Calculated properties

CsTlZnB2O5 (No. 14) by r2SCAN => ρ_calc 5.11 g/cm^3, energy relative to competing phases 43 meV/atom, E_coh 5.14 eV/atom
Heusler Co2MnSi (Fm-3m) by r2SCAN => ρ_calc 7.67 g/cm^3, energy relative to competing phases -123 meV/atom, E_coh 4.81 eV/atom, density of states at the Fermi level 0.28 per eV per atom
Mn4N3 (I4/mmm) by r2SCAN => ρ_calc 6.13 g/cm^3, energy relative to competing phases 27 meV/atom, E_coh 4.46 eV/atom, density of states at the Fermi level 0.34 per eV per atom
amorphous zirconium silicon hafnium oxynitride (Si/(Zr+Si+Hf) = 0.22, Hf/(Zr+Si+Hf) = 0.15, N/(N+O) = 0.11) by r2SCAN+rVV10 (remark: a learned potential made the glass) => volumetric mass density 5.458 g/cm^3, Young modulus 119.794 GPa, average cation coordination number 5.751, average bond distance 2.062 Å, energy of formation -3.263 eV/atom
Y2MgNSe2F (No. 2) by r2SCAN => ρ_calc 4.93 g/cm^3, energy relative to competing phases 27 meV/atom, E_coh 5.32 eV/atom
ScInSe2 (No. 166) by r2SCAN => ρ_calc 5.17 g/cm^3, E_coh 4.23 eV/atom
Ga6GeIO13F3 (Cm) by optB86b-vdW => ρ_calc 5.84 g/cm^3, energy relative to competing phases 66 meV/atom
SnMo3SiN5 (No. 166) by r2SCAN+rVV10 => ρ_calc 7.37 g/cm^3, energy relative to competing phases 163 meV/atom, E_coh 5.64 eV/atom, density of states at the Fermi level 0.24 per eV per atom